DFT results

the study of adsorption in HSE06 (starting from r2SCAN+rVV10's structures) gives the (100) facet of HfCuCsSe3 (P2_1/m) (slab: large) a ΔE_ads(CO) at the HSE06 level of -0.12 eV.